Simulation summary

r²SCAN predicts that the Mo$_2$B/CdTe (001) metal-semiconductor junction has an interfacial energy σ of 1.58 J/m².
r²SCAN predicts that the NbC/BeTe (110) metal-semiconductor junction has an interfacial energy σ of 1.22 J/m².
r²SCAN predicts that the IrSn/AlGaN$_2$ (0001) metal-semiconductor junction has an interfacial energy σ of 1.56 J/m².
r²SCAN predicts that the PdH/c-BN (001) metal-semiconductor junction has an interfacial energy σ of 2.92 J/m².
r²SCAN gives the Mg$_2$Cu/ZnO (000$\bar{1}$) metal-semiconductor junction an interfacial energy σ of -3.54 J/m².
r²SCAN predicts that the ZrTe$_3$/InGaAs$_2$ (001) metal-semiconductor junction has an interfacial energy σ of 0.39 J/m².
r²SCAN gives the Sn/diamond (111) metal-semiconductor junction an interfacial energy σ of 3.53 J/m².
r²SCAN gives the ZrOs$_2$/diamond (001) metal-semiconductor junction an interfacial energy σ of 3.29 J/m².
r²SCAN predicts that the V$_3$Si/ZnTe (110) metal-semiconductor junction has an interfacial energy σ of 1.30 J/m².
r²SCAN predicts that PtZn on β-Ga2O3(-201) has an interfacial energy σ of 1.55 J/m².